* LaAuSe2 (space group Pbcm, orthorhombic), (110) surface, terminated by Se over La, from the bulk band edges: r2SCAN+rVV10 surface EA 3.63 eV